{"formula": "ordered Cd0.75Hg0.25S", "sg": "Amm2, orthorhombic", "case": "(010)-plane biaxial strain: -1.5%", "xc": "DFT-LDA", "atomic volume [A^3/atom]": 25}
{"formula": "BeZn3Te4", "sg": "P-43m, cubic", "case": "(001)-plane biaxial strain: -3%", "xc": "BLYP+D3(BJ)-ATM", "atomic volume [A^3/atom]": 26}